Mo<sub>3</sub>C<sub>2</sub> (Pnnm)
functional: r2SCAN
ρ: 8.95 g cm⁻³
decomposition energy ΔE<sub>d</sub> (compound minus competing phases): 80 meV/atom
cohesive energy per atom: 6.49 eV/atom
electronic DOS g(E<sub>F</sub>): 0.48 per eV per atom